Computed values

Y-Zn-In compound Y$_2$Zn$_2$In in P4/mbm | PBE | magnetic moment: 0.00 μB per formula unit
LuTaO4 in I41/a | r2SCAN+rVV10 | total spin moment: 0.00 μB/formula unit
Ac5Si4 in P6/mmm | r²SCAN (remark: the magnetic order is undecided) | total spin moment per formula unit: 0.51 μB
Zr-Co-Pt compound Zr$_4$CoPt in I422 | r²SCAN | magnetic moment: 0.00 μB per formula unit
Tl2Si4O9 in P63/m | r²SCAN | net magnetic moment: 0.00 μB/formula unit
orthorhombic barium orthosilicate in Pnma | r²SCAN | total magnetic moment: 0.00 μB per formula unit
Mn2HgCd in Fm-3m | PBE | magnetic moment: 0.00 μB per formula unit
NiAlGe2 in Pnma | r²SCAN | magnetic moment per formula unit: 0.00 μB
CuMoF8 in I-4m2 | r2SCAN+U | magnetic moment per formula unit: 0.00 μB
Ba$_4$Bi$_2$Cd$_2$O$_{10}$(O$_2$) in Pm | r2SCAN+rVV10 | total magnetic moment: 0.00 μB per formula unit
CsLa$_4$Ta$_5$W$_3$O$_{28}$ in P1 | r²SCAN | net moment per formula unit: 0.00 μB
zirconium titanium vanadium telluride (ZrTiVTe$_6$) in Cm | HSE06+D3(BJ) (remark: not the ground state) | magnetic moment: 1.82 μB per formula unit
bismuth molybdenum sulfide (BiMoS$_3$) in Amm2 | r2SCAN+rVV10 | total magnetic moment per formula unit: 0.00 μ_B
Sc$_5$Sb$_4$S in I4/m | r²SCAN | magnetic moment: 0.00 μB per formula unit
gold chromium oxide (AuCrO$_2$) in C2/m | revTPSS | net magnetic moment: 0.00 μB/formula unit
TiReSeTe$_3$ in P3m1 | rVV10 (remark: doubtful) | net magnetic moment: 0.18 μB per formula unit
vanadium zinc carbide (VZnC) in P3m1 | r²SCAN | magnetic moment: 0.00 μB/formula unit
lead tungsten oxide (Pb$_2$WO$_5$) in C2/m | r2SCAN+U | magnetic moment per formula unit: 0.00 μB
bismuth chromium oxide (Bi$_2$Cr$_4$O$_9$) in Pbam | r²SCAN (remark: another spin order may be lower) | total magnetic moment: 12.0 μB per formula unit
tantalum molybdenum oxide (TaMo$_2$O$_6$) in P4$_2$nm | r2SCAN+U | total moment μ$_{tot}$: 0.00 μB per formula unit
Ca2WAl in Imma | r²SCAN (remark: the magnetic order is undecided) | total spin moment: 0.15 μB/formula unit
Sc5HfN4 in C2/m | r²SCAN | magnetic moment: 0.00 μB/formula unit
Sr-Co-Ag compound Sr$_2$CoAg in Pnma | PBE | total moment μ$_{tot}$: 0.00 μB per formula unit
PbZnO$_2$(OH)$_2$ in P2$_1$/c | r2SCAN+rVV10 | magnetic moment per formula unit: 0.00 μB